BiZr2O2 (I4/mmm)
functional: Meep, on r2SCAN
dense L/S contrast of the mask: 95.7 %
mask-induced best-focus difference between two pitches: 7.6 nm

RbHg₂In₄ (Cmmm, #65)
functional: Meep, on r2SCAN+rVV10
dense L/S contrast of the mask: 96.9 %
mask-induced best-focus difference between two pitches: 22.7 nm